Simulation summary

Mo₂BSi [P6₃/mmc] was studied in PET-OMat-S (machine-learned potential), where its formation enthalpy equals -0.3 eV per atom.
IrNbP [Pnma] was studied in r2SCAN, where its formation enthalpy equals -0.8 eV per atom.
Zr4InC2Bi [P-6m2] was studied in r2SCAN, where its formation enthalpy equals -0.8 eV per atom.
Within r2SCAN, Ir₄Ni₃V₂ [C2/m] is found to have a formation enthalpy of -0.3 eV per atom.
AlY₂C [R3̄m] was studied in r2SCAN, where its formation enthalpy equals -0.4 eV per atom.
Within r2SCAN, ZnFe₄Ge [C2/m] is found to have a formation enthalpy of 0.0 eV per atom.
Within SevenNet-l3i5 (machine-learned potential), Ag₂CsIBrCl [Amm2] (1 + 1 superlattice) is found to have a formation enthalpy of -0.9 eV per atom.
Sn₃In₄O₁₂ [R3] was studied in r2SCAN, where its formation enthalpy equals -1.8 eV per atom.
Within r2SCAN+rVV10, Mo₂TaBiO₁₁ [R3] is found to have a formation enthalpy of -2.0 eV per atom.
PdRhFe₆ [Cmmm] was studied in r2SCAN, where its formation enthalpy equals -0.1 eV per atom.
U₃CaTl₄O₁₂ [Im3̄m] was studied in r2SCAN, where its formation enthalpy equals -2.6 eV per atom.
Within HSE06+D3, BiSbSe₂S [Pnma] is found to have a formation enthalpy of -0.4 eV per atom.
Within r2SCAN+D3(BJ), LiH₃S₂ [C2/m] is found to have a formation enthalpy of -0.5 eV per atom.
Zn₆La₂SiGe [Amm2] was studied in SG4 (remark: doubtful: it includes the strain energy of another functional's geometry), where its formation enthalpy equals -0.5 eV per atom.
C6H3I2NSe3 [P-1] was studied in rVV10, where its formation enthalpy equals 0.2 eV per atom.
(NH₄)₂PdCl₆ (ammonium hexachloropalladate) [P2₁/c] was studied in r2SCAN+rVV10, where its formation enthalpy equals -0.7 eV per atom. As measured, (NH4)2PdCl6 (Fm-3m) has a formation enthalpy of -244.2 kcal/mol.